DFT results

r2SCAN+rVV10 gives strontium calcium magnesium phosphide (SrCaMgP$_2$) in Cmc2$_1$, orthorhombic an upper limit of the phonon spectrum of 394 cm^-1, a highest long-wavelength LO phonon frequency ω$_{LO}$ of 394 cm^-1, an average phonon frequency ⟨ω⟩ of 202 cm^-1, a Debye temperature θ$_D$ from the average phonon frequency of 387 K, a maximum phonon gap width Δω$_{max}$ of 0 cm^-1 and an E$_{ZPE}$ of 37.5 meV/atom. DFT-r2SCAN predicts that LaIrO5 in P-1 (remark: has imaginary modes; may be too low, without LO-TO splitting) has an upper limit of the phonon spectrum of 820 cm^-1.